Computed values

With r2SCAN+U, we obtain for Cs2 F6 Na1 Ti1 [C2/m] a first-order pressure coefficient of the electronic gap of 20.5 meV/GPa, a theoretical band gap volume deformation potential of -0.77 eV, a theoretical volume deformation potential of the minimum direct band gap of -0.77 eV, a d(log moment)/d(log volume) of 0.01 and a bulk modulus B of 37.7 GPa.
Calculations on Cs2 F6 K1 Mn1 [I4/mmm] with r2SCAN+U yield a first-order pressure coefficient of the electronic gap of -18.6 meV/GPa, a theoretical band gap volume deformation potential of 0.73 eV, a theoretical volume deformation potential of the minimum direct band gap of 0.58 eV, a d(log moment)/d(log volume) of 0.04 and a bulk modulus B of 39.1 GPa.
Calculations on Cl2 Zn1 [I-42d] with r2SCAN+rVV10 yield a first-order pressure coefficient of the electronic gap of -38.1 meV/GPa, a theoretical band gap volume deformation potential of 0.59 eV, a theoretical volume deformation potential of the minimum direct band gap of 0.59 eV and a bulk modulus B of 15.4 GPa. Experiment gives Cl2 Zn1 (distorted CdI2 type) a bulk modulus of 45 GPa (high-pressure form).
With DFT-r2SCAN, we obtain for Bi7 O24 Sr1 Ti6 [P1] a first-order pressure coefficient of the electronic gap of -24.2 meV/GPa, a theoretical band gap volume deformation potential of 2.08 eV, a theoretical volume deformation potential of the minimum direct band gap of 0.27 eV and a bulk modulus B of 86.0 GPa.
Calculations on α-Cu2V2O7 with DFT-r2SCAN yield a first-order pressure coefficient of the electronic gap of -11.8 meV/GPa, a theoretical band gap volume deformation potential of 0.80 eV, a theoretical volume deformation potential of the minimum direct band gap of 0.71 eV, a d(log moment)/d(log volume) of 0.25 and a bulk modulus B of 67.7 GPa. Experimentally, Cu2V2O7 (phase not stated) has a bulk modulus of 64 GPa.
Calculations on B2 Mn4 O25 S6 [P-3] with r2SCAN+U yield a first-order pressure coefficient of the electronic gap of -46.6 meV/GPa, a theoretical band gap volume deformation potential of 2.58 eV, a theoretical volume deformation potential of the minimum direct band gap of 2.58 eV, a d(log moment)/d(log volume) of 0.04 and a bulk modulus B of 55.4 GPa.
Calculations on Rb4HfO4 [P-1] with DFT-r2SCAN yield a first-order pressure coefficient of the electronic gap of 112 meV/GPa, a theoretical band gap volume deformation potential of -3.72 eV, a theoretical volume deformation potential of the minimum direct band gap of -4.01 eV and a bulk modulus B of 33.3 GPa.
Calculations on C6H5N2NaO6 [C2] with r2SCAN+rVV10 yield a first-order pressure coefficient of the electronic gap of -73.8 meV/GPa, a theoretical band gap volume deformation potential of 1.63 eV, a theoretical volume deformation potential of the minimum direct band gap of 1.35 eV and a bulk modulus B of 22.0 GPa.
Calculations on Co1 Ge2 La6 S14 [P3] with DFT-r2SCAN yield a first-order pressure coefficient of the electronic gap of -28.4 meV/GPa, a theoretical band gap volume deformation potential of 1.80 eV, a theoretical volume deformation potential of the minimum direct band gap of 1.46 eV, a d(log moment)/d(log volume) of -0.02 and a bulk modulus B of 63.4 GPa.
With r2SCAN+rVV10, we obtain for Ba2 Cl1 P1 [R-3m] a first-order pressure coefficient of the electronic gap of -82.2 meV/GPa, a theoretical band gap volume deformation potential of 2.57 eV, a theoretical volume deformation potential of the minimum direct band gap of 2.57 eV and a bulk modulus B of 31.2 GPa.
Calculations on C6H12F6O8S4Sr [C2/c] with r2SCAN+rVV10 yield a first-order pressure coefficient of the electronic gap of 24.5 meV/GPa, a theoretical band gap volume deformation potential of -0.36 eV, a theoretical volume deformation potential of the minimum direct band gap of -0.36 eV and a bulk modulus B of 14.8 GPa.
With DFT-r2SCAN, we obtain for La1 O6 Sb1 Ti1 [P312] a first-order pressure coefficient of the electronic gap of 19.1 meV/GPa, a theoretical band gap volume deformation potential of -2.67 eV, a theoretical volume deformation potential of the minimum direct band gap of -1.65 eV and a bulk modulus B of 140 GPa.
With DFT-r2SCAN, we obtain for Cd1 S1 Se1 Zn1 [P3m1] a first-order pressure coefficient of the electronic gap of 25.4 meV/GPa, a theoretical band gap volume deformation potential of -1.51 eV, a theoretical volume deformation potential of the minimum direct band gap of -1.51 eV and a bulk modulus B of 59.3 GPa.
Calculations on Ca10 F2 O24 P5 V1 [Pm] with DFT-r2SCAN yield a first-order pressure coefficient of the electronic gap of 11.6 meV/GPa, a theoretical band gap volume deformation potential of -1.05 eV, a theoretical volume deformation potential of the minimum direct band gap of -1.09 eV and a bulk modulus B of 90.5 GPa.
Calculations on Ba2 Cl1 N1 [R-3m] with r2SCAN+rVV10 yield a first-order pressure coefficient of the electronic gap of -52.9 meV/GPa, a theoretical band gap volume deformation potential of 2.49 eV, a theoretical volume deformation potential of the minimum direct band gap of 2.49 eV and a bulk modulus B of 47.0 GPa.
With r2SCAN+U, we obtain for Cr2 I1 O4 P1 [P21/c] a first-order pressure coefficient of the electronic gap of -16.9 meV/GPa, a theoretical band gap volume deformation potential of 1.40 eV, a theoretical volume deformation potential of the minimum direct band gap of 1.29 eV, a d(log moment)/d(log volume) of 0.11 and a bulk modulus B of 83.0 GPa.
With DFT-r2SCAN, we obtain for K2Pt(CN)4Cl2 [P21/c] a first-order pressure coefficient of the electronic gap of -65.5 meV/GPa, a theoretical band gap volume deformation potential of 0.85 eV, a theoretical volume deformation potential of the minimum direct band gap of 0.85 eV and a bulk modulus B of 12.9 GPa.
Calculations on C10H10AgClN4O4S [P21212] with r2SCAN+rVV10 yield a first-order pressure coefficient of the electronic gap of -25.0 meV/GPa, a theoretical band gap volume deformation potential of 0.42 eV, a theoretical volume deformation potential of the minimum direct band gap of 0.62 eV and a bulk modulus B of 16.9 GPa.
Calculations on Ca3 Co1 O6 Sc1 [R-3c] with r2SCAN+U yield a first-order pressure coefficient of the electronic gap of 5.0 meV/GPa, a theoretical band gap volume deformation potential of -0.70 eV, a theoretical volume deformation potential of the minimum direct band gap of -1.06 eV and a bulk modulus B of 141 GPa.
Calculations on α-LiNbWO6 with DFT-r2SCAN yield a first-order pressure coefficient of the electronic gap of 16.4 meV/GPa, a theoretical band gap volume deformation potential of -1.86 eV, a theoretical volume deformation potential of the minimum direct band gap of -2.42 eV and a bulk modulus B of 113 GPa.
Calculations on Fe1 Mn11 O48 P12 [Pm] with r2SCAN+U yield a first-order pressure coefficient of the electronic gap of -16.5 meV/GPa, a theoretical band gap volume deformation potential of 0.84 eV, a d(log moment)/d(log volume) of 0.17 and a bulk modulus B of 50.5 GPa.
With r2SCAN+rVV10, we obtain for As1 Cs2 H1 [Cmcm] a first-order pressure coefficient of the electronic gap of 84.7 meV/GPa, a theoretical band gap volume deformation potential of -0.95 eV, a theoretical volume deformation potential of the minimum direct band gap of -1.27 eV and a bulk modulus B of 11.2 GPa.
With DFT-r2SCAN, we obtain for Ag2 F8 Zn3 [C2/m] a first-order pressure coefficient of the electronic gap of -35.6 meV/GPa, a theoretical band gap volume deformation potential of 2.22 eV, a theoretical volume deformation potential of the minimum direct band gap of 2.22 eV and a bulk modulus B of 62.5 GPa.
Calculations on C2H7ClN4O4S [P-1] with r2SCAN+rVV10 yield a first-order pressure coefficient of the electronic gap of -60.3 meV/GPa, a theoretical band gap volume deformation potential of 0.86 eV, a theoretical volume deformation potential of the minimum direct band gap of 0.78 eV and a bulk modulus B of 14.3 GPa.
Calculations on C26H30Co2N16O6 [P-1] with r2SCAN+rVV10 yield a first-order pressure coefficient of the electronic gap of 7.5 meV/GPa, a theoretical band gap volume deformation potential of -0.12 eV, a theoretical volume deformation potential of the minimum direct band gap of -0.29 eV, a d(log moment)/d(log volume) of -0.02 and a bulk modulus B of 16.1 GPa.
With DFT-r2SCAN, we obtain for O4 Sr1 Te1 [I41/a] a first-order pressure coefficient of the electronic gap of 19.9 meV/GPa, a theoretical band gap volume deformation potential of -1.46 eV, a theoretical volume deformation potential of the minimum direct band gap of -1.46 eV and a bulk modulus B of 73.3 GPa.
With r2SCAN+rVV10, we obtain for Ba2Zn2P3 [C2/m] a first-order pressure coefficient of the electronic gap of -16.5 meV/GPa, a theoretical band gap volume deformation potential of 0.88 eV, a theoretical volume deformation potential of the minimum direct band gap of 0.69 eV and a bulk modulus B of 53.1 GPa.
Calculations on BaCu2GeS4 [P3121] with DFT-r2SCAN yield a first-order pressure coefficient of the electronic gap of 68.9 meV/GPa, a theoretical band gap volume deformation potential of -4.34 eV, a theoretical volume deformation potential of the minimum direct band gap of -4.28 eV and a bulk modulus B of 63.1 GPa.
With DFT-r2SCAN, we obtain for Mo1 O3 [Pnma] a first-order pressure coefficient of the electronic gap of 57.9 meV/GPa, a theoretical band gap volume deformation potential of -2.30 eV, a theoretical volume deformation potential of the minimum direct band gap of -2.30 eV and a bulk modulus B of 39.7 GPa.
Calculations on Tl2Cu2Hf3Se8 [C2/m] with r2SCAN+rVV10 yield a first-order pressure coefficient of the electronic gap of -18.0 meV/GPa, a theoretical band gap volume deformation potential of 0.63 eV, a theoretical volume deformation potential of the minimum direct band gap of 0.45 eV and a bulk modulus B of 34.8 GPa.
With DFT-r2SCAN, we obtain for Ba1 Ca4 Cu2 N4 [P4/ncc] a first-order pressure coefficient of the electronic gap of -9.0 meV/GPa, a theoretical band gap volume deformation potential of 0.63 eV, a theoretical volume deformation potential of the minimum direct band gap of 0.55 eV and a bulk modulus B of 69.5 GPa.
Calculations on MgFeP2O7 [P-1] with r2SCAN+U yield a first-order pressure coefficient of the electronic gap of -9.3 meV/GPa, a theoretical band gap volume deformation potential of 1.00 eV, a theoretical volume deformation potential of the minimum direct band gap of 0.99 eV, a d(log moment)/d(log volume) of 0.01 and a bulk modulus B of 107 GPa.